Computed values

When Co2 Ge1 O6 Sr1 (P63/m, hexagonal) is calculated with PET-MAD, harmonic, on a structure that the potential relaxed and DFT didn't, the upper edge divided by lower edge of the lowest-frequency gap in the phonon spectrum computed with a machine-learning force field (1 without a gap) is 1.07, the zero-point energy from a machine-learned potential is 75.2 meV atom⁻¹ and the vibrational entropy at 298 K from a machine-learning potential is 157 J/(mol K). When Ga2 Mg2 N5 P1 (Pna21, orthorhombic) is calculated with PET-MAD, harmonic, on a structure that the potential relaxed and DFT didn't, the upper edge divided by lower edge of the lowest-frequency gap in the phonon spectrum computed with a machine-learning force field (1 without a gap) is 1.03, the zero-point energy from a machine-learned potential is 87.5 meV atom⁻¹ and the vibrational entropy at 298 K from a machine-learning potential is 137 J/(mol K).